Formula & Symmetry & Theory & Remark & Result \\
\hline
CaLaPd2As2 & P-3m1 & HSE12s+SOC & - & volume of the conventional unit cell 130.9 Å³; number of atoms in the cell 6; volume per atom 21.82 Å³ \\
MgAgZn2S4 & Ama2 & HSE06 & - & unit-cell volume (32 atoms) 684.3 Å³; volume per atom 21.38 Å³ \\
ZnMgO$_2$ & P$\bar{4}$m2 & SevenNet-l3i5 (machine-learned potential) & - & unit cell volume 49.33 Å³; number of formula units Z 1 \\
Mn2Ru & Fd-3m & r2SCAN & - & cell volume (Z = 8) 317.3 Å³ \\
ZnHgSe$_2$ & Pmc2$_1$ & PBEsol & - & unit cell volume 203.2 Å³; number of formula units Z 2 \\
InB$_4$NAs$_4$ & R3m & GFN1-xTB (tight binding) & - & unit-cell volume (hexagonal axes) 402.6 Å³; number of atoms in the cell 30 \\
InLa$_2$Ca & P4/mmm & r2SCAN & - & unit-cell volume (Z = 1) 132.0 Å³ \\
Ga$_9$Ni$_2$K & P$\bar{6}$2m & r2SCAN & - & cell volume V 210.4 Å³; number of formula units Z 1; volume per atom 17.53 Å³ \\
Ga$_9$Cd$_2$ZnLa$_3$ & F222 & PBEsol & doubtful: it relaxed to a cell whose proportions differ from the given one's by over 8% & volume of the unit cell (Z = 4) 1216 Å³ \\
SrBi2Ta2O9 & I4/mmm & r2SCAN & - & unit cell volume 376.3 Å³; number of formula units Z 2 \\
LaMgCuP2 & P3m1 & r2SCAN & - & unit-cell volume (Z = 1) 103.1 Å³ \\
CdCr2O7 & R-3c & r2SCAN+U & - & unit cell volume (hexagonal axes, 60 atoms) 1080 Å³ \\
NiGeRuO5 & P-1 & r2SCAN+U & - & volume of the conventional unit cell 318.1 Å³; number of atoms in the cell 32; volume per atom 9.940 Å³ \\
27R-SiC & - & PBEsol & - & conventional cell volume (hexagonal axes) 557.8 Å³; number of formula units Z 27; volume per atom 10.33 Å³ \\
AgGe$_2$SbTe$_4$ & R3m & r2SCAN & - & cell volume (hexagonal axes, 24 atoms) 670.1 Å³ \\
Ti$_3$GeC$_2$ MAX phase & - & HSE06+D3 & - & cell volume (Z = 2) 139.2 Å³; volume per atom 11.60 Å³ \\
AuRaH$_2$ & I4/mcm & r2SCAN+rVV10 & - & volume of the unit cell 296.0 Å³; number of formula units Z 4; volume per atom 18.50 Å³ \\
Al$_2$Ga$_2$P$_3$As & Cmm2 & PBEsol & - & volume of the conventional unit cell (16 atoms) 334.2 Å³ \\
GaPd & Pm$\bar{3}$m & HSEsol & - & unit cell volume 28.43 Å³; number of atoms in the cell 2 \\
BiAlIrO6 & P312 & r2SCAN & - & unit-cell volume (Z = 1) 108.9 Å³ \\
Rb$_3$Sb$_2$Cl$_9$ & P$\bar{3}$m1 & r2SCAN+rVV10 & - & unit cell volume (14 atoms) 429.5 Å³ \\
Al$_2$Pd$_8$Fe & C2/m & r2SCAN & - & unit-cell volume 319.0 Å³; number of atoms in the cell 22; volume per atom 14.50 Å³ \\
rocksalt BiLa & - & PBEsol & - & unit-cell volume (Z = 4) 281.3 Å³; volume per atom 35.17 Å³ \\
C$_4$H$_{12}$Cl$_2$PdS$_2$ & P2$_1$/c & r2SCAN+rVV10 & - & conventional cell volume 468.3 Å³; number of atoms in the cell 42 \\
Mn$_3$Cu$_9$Pr$_2$As$_7$ & Pm & PBE & - & unit-cell volume (Z = 1) 341.9 Å³ \\
Ni$_6$MoSi & Cmmm & r2SCAN & - & cell volume V 176.0 Å³; number of atoms in the cell 16 \\
alpha-GaAgO$_2$ & - & BLYP+D3(BJ) & - & unit cell volume (hexagonal axes) 149.7 Å³; number of atoms in the cell 12; volume per atom 12.47 Å³ \\
Au$_3$CuHf$_4$Ge$_8$ & I$\bar{4}$2m & PET-OMat-S (machine-learned potential) & - & unit cell volume (Z = 2) 567.9 Å³; volume per atom 17.75 Å³ \\
BeTe & P4$_2$/mnm & TM & - & unit cell volume 184.6 Å³; number of formula units Z 4; volume per atom 23.08 Å³ \\
PtPdTa$_6$ & Pm$\bar{3}$ & MACE-MPA-0 (machine-learned potential) & - & unit cell volume 136.5 Å³; number of atoms in the cell 8 \\
PtSe$_2$ & P6$_3$/mmc & rev-vdW-DF2 & - & unit cell volume 125.0 Å³; number of formula units Z 2 \\
B-type Sm$_2$O$_3$ & - & r2SCAN & - & volume of the unit cell (30 atoms) 450.0 Å³; volume per atom 15.00 Å³ \\